Simulation summary

HSE06 run on CaCo3P4O14 in P21/c finished: sizes of the largest moments within atomic spheres (Co) = 2.65 μB
r2SCAN run on Ti2Co2Cu2PbAl in P-4m2 finished: density = 8.626 g/cm³, mean distance to the nearest neighbour = 2.565 Å, lattice constant a = 4.215 Å, lattice constant c = 6.228 Å, mean distance from the Pb site to its 8 nearest neighbours = 2.725 Å
r²SCAN+SOC run on C3H4KN7O in P21, hole carriers (remark: The holes are so heavy that they may hop rather than move in bands, which the calculation assumes) finished: Seebeck coefficient at 600 K (doping 1e+18 per cm³) = 778 μV/K, Seebeck coefficient at 600 K (doping 1e+19 per cm³) = 579 μV/K, Seebeck coefficient at 600 K (doping 1e+20 per cm³) = 381 μV/K, Seebeck coefficient at 600 K (doping 1e+21 per cm³) = 181 μV/K
PBEsol+DMFT at 600 K with U = 4.5 eV and a fixed double counting run on Sn2InNi3 in P6/mmm, u: 4.5, double counting: fixed, bands: pbesol, kelvin: 600 finished: magnetic ions' share of the states at the poorer edge of the gap by DMFT, taken as 0 if there is no gap or a wide band sets it = 0.00 %
EAM (force field) run on Cu3Ag2Co in P-3m1 finished: shear modulus (Hill average) = 34.08 GPa, Young's modulus (Hill average) = 93.49 GPa, elastic constant C11 = 176.5 GPa, elastic constant C12 = 94.99 GPa, elastic constant C13 = 85.09 GPa, elastic constant C33 = 210.5 GPa
r2SCAN run on Rh9HfSc2 in P4/mmm finished: elastic constant (C11) = 302 GPa, elastic constant (C12) = 172 GPa, elastic constant (C13) = 172 GPa, elastic constant (C33) = 300 GPa, elastic constant (C44) = 138 GPa, elastic constant (C66) = 138 GPa
r2SCAN run on TiTaN2 in P4/mmm, neutral Ti vacancy, Ti-rich (remark: Another defect let the crystal relax to a form that is 3 meV per atom lower, so the crystal may be unstable, though in a metal so small a gain may come from the sampling of k-points) finished: unrelaxed formation energy = 1.98 eV, change of net moment = 0.0 μB
r²SCAN+rVV10 run on AlZnHgCuTe4 in Pc finished: shear modulus = 22 GPa, Young's modulus = 58 GPa
r²SCAN+rVV10 run on FeTlSe2 in C2/m finished: elastic constant (C46) = 6.7 GPa
r2SCAN run on Ca6EuO(PO4)4 in R-3m finished: field gradient Vzz (Ca) = 2.62 ×10²¹ V/m², field gradient's asymmetry (Ca) = 0.49, quadrupole coupling size (Ca) = 2.59 MHz, highest NQR line (Ca) = 0.541 MHz, field gradient Vzz (Eu) = 15.1 ×10²¹ V/m², field gradient's asymmetry (Eu) = 0.00
HSE06 run on L12 Rh3Sc, lattice fixed to that of TaRh3 finished: lowest optical phonon at the zone centre (negative if imaginary) = 179.2 cm⁻¹
r2SCAN run on AlAuMg in Pnma (remark: metallic, and in good metals electrons carry most of the heat) finished: bulk over shear modulus = 2.92, longitudinal sound speed = 4.23 km/s, transverse sound speed = 2.05 km/s, mean sound speed = 2.31 km/s, Debye temperature = 262 K, minimum lattice thermal conductivity = 0.68 W/(m K)
r2SCAN run on UCo5 in R-3m finished: net moment = 0.82 μB per atom
r2SCAN run on Au2SrSiS3Se in P1 finished: lowest optical phonon at the zone centre (negative if imaginary) = 29.39 cm⁻¹, mean electronic relative permittivity = 5.742, long-wavelength refractive index (mean over directions) = 2.396
r2SCAN run on yavapaiite-type BaGeP2O8 in C2/m finished: electron Frohlich coupling = 3.22, electron polaron binding = 184 meV, electron polaron mass = 1.3 m_e, mean longitudinal polar phonon = 55 meV
r2SCAN run on Zn8Co in I4/mmm finished: electrons per atom (filled shells, Co 3d) = 8.1, band centre from the Fermi level (filled shells, Co 3d) = -1.98 eV, electrons per atom (filled shells, Zn 3d) = 10, band centre from the Fermi level (filled shells, Zn 3d) = -8.06 eV
r2SCAN run on Ba3Ag11 in Immm finished: volume = 24.3 Å³ per atom
r²SCAN+U run on CoYB5O10 in P21/c finished: log moment slope with log volume = -0.02, hydrostatic bulk modulus = 159 GPa
r²SCAN+SOC run on AlInSeS2 in Cmc21, hole carriers finished: highest power factor over relaxation time (300 K) = 17 ×10¹⁰ W/(m K² s), highest power factor over relaxation time (600 K) = 37 ×10¹⁰ W/(m K² s), highest power factor over relaxation time (900 K) = 48 ×10¹⁰ W/(m K² s)
r2SCAN run on UCu2As2 in P-3m1 finished: density = 9.11 g/cm³
r²SCAN+U+rVV10 run on CrCdNaCl6 in P-31c finished: electrons per atom (filled shells, Cd 4d) = 10, band centre from the valence band top (filled shells, Cd 4d) = -6.57 eV, electrons per atom (filled shells, Cr 3d) = 4.4, band centre from the valence band top (filled shells, Cr 3d) = -1.98 eV, electrons per atom (filled shells, Cl 3p) = 5.6, band centre from the valence band top (filled shells, Cl 3p) = -1.70 eV
r2SCAN run on ordered Hf0.5Zr0.5Nb2 in F-43m finished: bulk modulus = 146 GPa
r²SCAN+U run on FeLuBa2O6 in Fm-3m, at 300 kelvin finished: median free path (heat carriers) = 54 nm, median speed (heat carriers) = 2.9 km/s, median lifetime (heat carriers) = 15 ps
r2SCAN run on ordered AgGe0.5Si0.5S2 in Pmn21 (remark: signs depend on the cell's orientation) finished: electrons' part of the Pockels coefficient (r51) = 0.97 pm/V, electrons' part of the Pockels coefficient (r13) = 0.74 pm/V, electrons' part of the Pockels coefficient (r42) = 0.61 pm/V, electrons' part of the Pockels coefficient (r33) = -1.62 pm/V, electrons' part of the Pockels coefficient (r23) = 0.71 pm/V